Computed values

SrPtAl in #57 / r2SCAN / elastic modulus c$_{11}$: 84.1 GPa / elastic modulus c$_{12}$: 61.4 GPa / elastic modulus c$_{13}$: 34.6 GPa / elastic modulus c$_{22}$: 118 GPa / elastic modulus c$_{23}$: 72.0 GPa / elastic modulus c$_{33}$: 109 GPa
SrZnSb2 in P4/nmm / r²SCAN+rVV10 / Fermi-level DOS including spin-orbit effects: 0.13 per eV per atom
Y$_{3}$CuGa$_{2}$Al$_{3}$ in #189 / PET-OMAD-S (machine-learned potential) / polycrystalline shear modulus in the Voigt-Reuss-Hill approximation: 54.39 GPa / Hill Young's modulus E$_{H}$: 132.6 GPa / elastic stiffness c11: 136.0 GPa / elastic stiffness c12: 45.27 GPa / elastic stiffness c13: 52.04 GPa / elastic stiffness c33: 137.0 GPa
Pd$_{2}$Au in #139 / r2SCAN / V/N: 16 A^3/atom
Sr2AlSi3 in Imm2 / r2SCAN / plasma energy: 3.92 eV / root mean square (RMS) electron velocity on the Fermi surface: 6.25 ×10⁵ m/s / electrical resistivity times electron MFP: 20.8 ×10⁻¹⁶ Ω m² / lowest plasma frequency ω$_{p}$: 3.13 eV / ω$_{p}$,max: 4.95 eV / product of bulk resistivity and mean free path (ρ$_{0λ}$) along the optimal axis: 13.2 ×10⁻¹⁶ Ω m²
KTaF$_{6}$ in #132 / HSE06 / calculated band gap: 8.6 eV
Zn$_{2}$GeO$_{4}$ in #148 / HSE06 / aa component of the lattice thermal conductivity tensor at 300 K (phonon Boltzmann equation, DFT-HSE06): 5.23 W m⁻¹ K⁻¹ / κ$_{lat}$ along the b axis at 300 K from the phonon Boltzmann equation in HSE06: 5.23 W m⁻¹ K⁻¹ / lattice part of the thermal conductivity parallel to c at 300 K (Boltzmann transport theory, HSE06 hybrid DFT): 10.09 W m⁻¹ K⁻¹ / HSE06 BTE mean free path Λ$_{50}$ at 50% thermal conductivity accumulation at 300 K: 65.8 nm / HSE06-BTE average κ$_{lat}$ at 300 K with no isotope scattering: 6.95 W m⁻¹ K⁻¹ / Γ$_{4ph}$/Γ$_{total}$ of heat-carrying modes (300 K, BTE, HSE06): 9.5 %
Hf$_{6}$CrMn$_{3}$Ga$_{2}$N$_{2}$ in #166 / r2SCAN / ρ: 11.06 g/cm3 / formation energy with respect to competing phases: 20 meV per atom / E$_{coh}$: 5.55 eV per atom / density of states at the Fermi level: 0.47 per eV per atom
NaCa$_{2}$Se in #129 / r2SCAN / shear modulus G: 15.4 GPa / Young's modulus of elasticity: 37.6 GPa
α-Mg$_{2}$C$_{3}$, Na$_{i}$ defect / a hydrogen-like model (on r²SCAN's band mass) (remark: a hydrogen-like estimate) / donor ionisation energy (E$_{C}$ − E$_{D}$): 0.08 eV / distance of the deepest charge transition level from the closer band edge: 0.08 eV
Fe4NiMgO8 in #12 / r²SCAN+U / phonon cutoff frequency: 711 cm⁻¹ / ⟨ω$_{ph}$⟩: 372 cm⁻¹ / Debye temperature Θ$_{D}$ based on the mean phonon frequency ⟨ω⟩: 713 K / largest gap in the vibrational density of states (VDOS): 10 cm⁻¹ / ZPVE: 69.1 meV per atom / specific isochoric heat capacity c$_{v}$ at T = 298 K: 0.609 kJ/(kg K)
B2 YIn in Pm-3m / r2SCAN / bare conduction-electron plasma energy E$_{p}$: 3.77 eV / energy of the lowest plasmon mode: 12.48 eV / negative of the ratio of the real to the imaginary part of the permittivity at 633 nm: 0.15 / fraction of incident sunlight absorbed by an opaque specimen: 39 % / T$_{lum}$ (film thickness 10 nm): 18 % / mean imaginary part of the interband dielectric function from 800 to 2500 nm: 30
Hf$_{3}$ZrS$_{8}$ in #166, calculated at 300 K / r²SCAN+rVV10 / median phonon MFP for thermal transport: 89 nm / median speed of heat-carrying phonons: 2.9 km/s / median lifetime of the phonons responsible for heat conduction: 41 ps
CaYbSbI in #160 / r²SCAN+rVV10 / interband ε$_{2}$ at 0.5 eV: 5.5 / interband ε$_{2}$ at 0.75 eV: 3.7 / interband ε$_{2}$ at 1 eV: 3.4 / interband ε$_{2}$ at 1.25 eV: 2.1 / interband ε$_{2}$ at 1.5 eV: 2.0 / interband ε$_{2}$ at 2 eV: 2.7
Ti$_{4}$NbC$_{3}$N$_{2}$ in #166 / r2SCAN / volume-normalised absorption cross-section of a small spherical particle in water over 400–700 nm: 16 μm²/μm³ / volume-normalised absorption cross-section of a small spherical particle in water over 700–1350 nm: 11 μm²/μm³
Pd$_{5}$AgS in #123 / HSE06 / formation energy from the elements: -0.2 eV per atom